crystal & space group & functional & theoretical offset of the lowest direct gap above the band gap from the TASK meta-GGA [eV] \\
\hline
rhombohedral Ba3(PO4)2 & R-3m & TASK & 0.02 \\
monoclinic Ca2Ni3O8 & C2/m & TASK & 0.13 \\
tetragonal ZnGa2GeP4 & I-4 & TASK & 0.21 \\
InGa3S5 & P21 & TASK & 0.20 \\